With LDA, we obtain for InGaAlAs3 in Imm2 a cell volume (Z = 2) of 290.5 Å³. Calculations on nickel digermanide in P-3m1 with PBEsol yield a cell volume (Z = 1) of 44.21 Å³. Calculations on gamma-alane with RPBE yield a cell volume (24 atoms) of 240.1 Å³. With r2SCAN+D3(BJ)-ATM, we obtain for In2SbP in P-4m2 a cell volume of 119.4 Å³, a number of formula units Z of 1 and a volume per atom of 29.86 Å³. With r2SCAN+rVV10, we obtain for titanium oxysulfate in P4/n a cell volume (14 atoms) of 154.3 Å³. Calculations on Ti5Fe3 in P4/mmm with r2SCAN yield a cell volume of 109.6 Å³, a number of atoms in the cell of 8 and a volume per atom of 13.70 Å³. Calculations on VWSi in F-43m with LDA yield a cell volume (12 atoms) of 194.4 Å³. Calculations on Ti4S6SeTe in P3m1 with rev-vdW-DF2 yield a cell volume (12 atoms) of 240.8 Å³ and a volume per atom of 20.07 Å³.